DFT results

Q: What does r2SCAN+DMFT at 600 K with a fixed double counting, paramagnetic give for Co2LiNi5 in Fmm2, No. 42?
A: The paramagnet's gap by DMFT is 0.0 eV, the largest instantaneous local moment along one axis by DMFT is 1.59 μB and the paramagnet's largest lasting local moment along one axis by DMFT is 0.83 μB.

Task: estimate the r2SCAN result for Co2ZnGe in Fm-3m.
Answer: states at the Fermi level 0.34 per eV per atom

Q: What does r2SCAN give for CoLa2SrY in P4/mmm, No. 123?
A: The nearest neighbours (La–Co) is 2.74 Å, the nearest neighbours (Y–Co) is 2.87 Å and the nearest neighbours (Sr–Y) is 3.87 Å.

Task: estimate the r2SCAN result for Cr3SiW2 in R-3m, No. 166.
Answer: net spin moment (with spin-orbit coupling) 0.11 μB per formula unit

Task: estimate the HSEsol result for the (110) surface of RbCrCl3 in C2/c (12.0 Å film) (remark: not the ground state).
Answer: net moment 0.8 μB/atom

Q: What does r2SCAN give for Hf2IrO8Ta in Cmm2, No. 35 (remark: doubtful)?
A: The mean electron mass is 0.66 m_e.

Q: What does r2SCAN+rVV10 give for glassy HfO2–TiO2–ZrO2–Y2O3 (33.5 mol% HfO2, 29.2 mol% TiO2, 29.2 mol% ZrO2, 8.1 mol% Y2O3) (remark: a learned potential made the glass)?
A: The harmonic heat capacity (100 K) is 0.159 J/(g K), the harmonic heat capacity (150 K) is 0.245 J/(g K), the harmonic heat capacity (200 K) is 0.314 J/(g K), the harmonic heat capacity (250 K) is 0.364 J/(g K), the harmonic heat capacity (300 K) is 0.401 J/(g K) and the harmonic heat capacity (400 K) is 0.448 J/(g K).

Q: What does r2SCAN give for Pd4PtSn3Sr2 in P-4m2, No. 115?
A: The energy of formation is -0.7 eV/atom.

Task: estimate the r2SCAN+rVV10 with HSE06 band edges result for N on S's site in Cu2CdSnTe3S in Cm (in the growth that favours it most).
Answer: formation energy with Fermi level at valence band top (charge 0) 2.96 eV and formation energy with Fermi level at valence band top (charge -1) 2.99 eV

Task: estimate the r2SCAN+rVV10 result for a PtO2/MoSe2 heterobilayer.
Answer: binding energy 18.0 meV/Å², spacing 3.05 Å and interface dipole 0.203 eV

Task: estimate the r2SCAN with HSE06 band edges result for antisite Zn on the Sb sublattice in Li3O6SbZn2 in C2/m, No. 12 (remark: further charges may be stable).
Answer: unpaired electrons (charge -2) 1 and unpaired electrons (charge -3) 0.00

Task: estimate the r2SCAN result for InMgY in P-62m, No. 189.
Answer: resistivity at 300 K (a) 60 μΩ cm and resistivity at 300 K (c) 20 μΩ cm

Task: estimate the r2SCAN result for ThRu4Sb12 in Im-3.
Answer: bulk modulus 106 GPa

Q: What does r2SCAN+rVV10 give for Na2ZnSiTe4 in I-42m?
A: The electrons per atom (filled shells, Zn 3d) is 10, the band centre from the valence band top (filled shells, Zn 3d) is -6.66 eV, the electrons per atom (filled shells, Si 3p) is 2.5, the electrons per atom (filled shells, Te 5s) is 1.8, the band centre from the valence band top (filled shells, Te 5s) is -10.58 eV and the electrons per atom (filled shells, Te 5p) is 4.7.

Q: What does HSE06 give for Mg on In's site in Ca3In2Si3O12 in Ia-3d (remark: further charges may be stable)?
A: The transition level above valence band (0/-1) is 0.83 eV and the transition level below conduction band (0/-1) is 4.84 eV.

Task: estimate the optPBE-vdW result for Si replacing Ge (site 2 of 3) in Ge3Sn2 in C2/m, No. 12 (1/18 substitution) (remark: doubtful: it includes the strain energy of another functional's geometry).
Answer: substitution energy 0.2 eV

Q: What does r2SCAN give for CdSSeZn in P3m1, No. 156?
A: The largest shear thickness coupling k2 is 4.5 %, the largest clamped film e31f is 0.44 C/m² and the largest harvesting figure is 2.2 GPa.

Task: estimate the r2SCAN result for Ta2OsB2 in P4/mnc.
Answer: plasma frequency 3.22 eV, rms Fermi velocity 3.51 ×10⁵ m/s, resistivity times mean free path 17.9 ×10⁻¹⁶ Ω m², lowest plasma frequency 3.14 eV, highest plasma frequency 3.38 eV and resistivity times mean free path along best axis 16.1 ×10⁻¹⁶ Ω m²

Task: estimate the r2SCAN+rVV10 result for rhombohedral graphite (C) in R-3m, No. 166 (-1.6% equibiaxial strain in (0001)) (remark: without LO-TO splitting).
Answer: top optical phonon 1687 cm-1
Experimentally, unstrained C (diamond, Fd-3m) has a highest zone-centre phonon of 1332 cm⁻¹ (single crystal, T2g, Raman).

Q: What does r2SCAN+U give for Cr3O8Sr2 in P-1, No. 2?
A: The highest phonon frequency is 730 cm-1, the highest longitudinal phonon frequency at gamma is 726 cm-1, the mean phonon frequency is 367 cm-1, the Debye temperature of the mean phonon frequency is 705 K, the widest phonon gap is 0 cm-1 and the zero point energy is 68.3 meV/atom.

Task: estimate the HSE06+D3 result for BrClLuScTe2 in Pmm2, No. 25 (-3% equibiaxial strain in (001)).
Answer: lowest optical phonon at the zone centre (negative if imaginary) 41.04 cm⁻¹

Task: estimate the HSE06 result for Mg replacing Y in Ga2O9Y4 in P21/c, No. 14 (4e (0.27, 0.1, 0.8)).
Answer: transition level above valence band (0/-1) 0.88 eV and transition level below conduction band (0/-1) 4.45 eV

Task: estimate the r2SCAN shifted to the HSE06 gap result for FrPd2F5 in Imma.
Answer: refractive index at long wavelengths 1.79, electronic permittivity 3.22, refractive index at 589 nm 1.87, birefringence at long wavelengths 0.100, birefringence at 589 nm 0.118 and onset of direct absorption at 1 per μm 2.81 eV

Q: What does r2SCAN+U give for GaMoO3 in C2/c?
A: The electron mass (at 4° from the normal to the bc plane) is 0.42 m_e, the electron mass (along b) is 0.45 m_e and the electron mass (at 4° from c) is 0.47 m_e.

Task: estimate the PBEsol+DMFT at 600 K, paramagnetic result for CaO7Ti2Y2 in Cm, No. 8 (double counting: following, bands: pbesol, kelvin: 600).
Answer: gap of the paramagnet by DMFT 0.5 eV, paramagnet's largest lasting local moment along one axis by DMFT 0.91 μB and largest instantaneous local moment along one axis by DMFT 1.33 μB

Q: What does HSE06+BSE give for K2NiF4-type Ca2SiO4 in I4/mmm (+1.5% shear strain between [001] and [100])?
A: The refractive index at 589 nm with excitons is 1.966.
In experiments on unstrained Ca2SiO4 (larnite), the refractive index is 1.715 (at 589 nm, single tabulated value).

Task: estimate the r2SCAN+rVV10 result for CLa in C2/m, No. 12.
Answer: elastic constant (C11) 99.2 GPa, elastic constant (C12) 28.3 GPa, elastic constant (C13) 21.0 GPa, elastic constant (C22) 74.2 GPa, elastic constant (C23) 14.2 GPa and elastic constant (C33) 44.5 GPa

Q: What does r2SCAN give for Ga3Zn in P4/mmm, No. 123?
A: The plasma frequency is 11.50 eV, the rms Fermi velocity is 15.4 ×10⁵ m/s, the resistivity times mean free path is 6.02 ×10⁻¹⁶ Ω m², the lowest plasma frequency is 11.15 eV, the highest plasma frequency is 12.17 eV and the resistivity times mean free path along best axis is 5.36 ×10⁻¹⁶ Ω m².

Task: estimate the r2SCAN with HSE06 band edges result for Pt2Ga3/c-BN (110) (remark: this method failed its lab check).
Answer: electron barrier 2.43 eV and hole barrier 3.35 eV

Q: What does r2SCAN give for AlCsF4 in P-62m, No. 189 (at T = 300 K)?
A: The median speed (heat carriers along the worst direction) is 1.7 km/s and the median lifetime (heat carriers along the worst direction) is 8.4 ps.

Q: What does r2SCAN give for NaO4ScSi in Pnma, No. 62?
A: The energy above hull is 0.0 meV/atom, the cohesive energy is 6.19 eV/atom and the density is 3.25 g/cm³.

Q: What does r2SCAN+rVV10+SOC give for Au2CdSiSeTe3 in Cm?
A: The energy of formation is -0.1 eV/atom.